DFT results

LDA gives TiSiC₂ (P6₃mc) a cell volume of 90.52 Å³, a number of atoms in the cell of 8 and a volume per atom of 11.31 Å³.

TM predicts that ordered Ge₀.₂₅Si₀.₇₅O₂ (P2/m) has a unit-cell volume of 99.00 Å³, a number of atoms in the cell of 12 and a volume per atom of 8.250 Å³.

r²SCAN gives HgTe6 (C2) a conventional cell volume of 491.0 Å³ and a number of formula units Z of 2.

r²SCAN predicts that Zn₅MgSiO₈ (Immm) has a unit cell volume (30 atoms) of 298.8 Å³.

AM05 predicts that Ni₂Ti (Immm) (remark: doubtful: it relaxed to a cell whose proportions differ from the given one's by over 8%) has a volume of the unit cell of 71.20 Å³ and a number of atoms in the cell of 6.

r²SCAN+rVV10 predicts that WTaSe (P4/nmm) has a volume of the conventional unit cell of 110.2 Å³ and a number of atoms in the cell of 6.

r²SCAN gives V₇S₈ (P3₁21) a volume of the unit cell (Z = 3) of 729.5 Å³.

PBEsol predicts that Rh₃IrYCa (R3m) has a unit-cell volume (hexagonal axes) of 310.5 Å³ and a number of formula units Z of 3.

r²SCAN+D3 predicts that orthorhombic PdSe2 (Pbca) has a volume of the conventional unit cell (12 atoms) of 262.3 Å³.

EAM (force field) gives NiPd₃Mo (C2/c) a volume of the conventional unit cell (20 atoms) of 293.1 Å³.

HSE06 predicts that double perovskite OsCrSr₂O₆ (R3̄) has a unit cell volume (hexagonal axes) of 354.9 Å³ and a number of atoms in the cell of 30.

r²SCAN+U predicts that PuU₂Ba₃O₉ (Cm) has a unit-cell volume of 522.0 Å³ and a number of atoms in the cell of 30.

PBE gives AuMn₂Ge (P4/mmm) a unit cell volume (Z = 1) of 62.67 Å³ and a volume per atom of 15.67 Å³.

r²SCAN predicts that PdAg4Au5 (P-1) has a cell volume of 171.1 Å³, a number of atoms in the cell of 10 and a volume per atom of 17.11 Å³.

r²SCAN gives Ca₂H₁₃B₃ (I4̄m2) a volume of the unit cell of 298.8 Å³, a number of atoms in the cell of 36 and a volume per atom of 8.300 Å³.

SevenNet-l3i5 (machine-learned potential) predicts that Pt₂LaB (P6₂22) has a unit cell volume of 215.2 Å³ and a number of formula units Z of 3.